DFT results

| compound | symmetry | case | theory | Sommerfeld coefficient γ [mJ/(mol K²)] |
|---|---|---|---|---|
| molybdenum hydride (Mo₂H) | I4₁/amd | lattice parameters set to V₂H values | PBEsol+DMFT | 4.914 |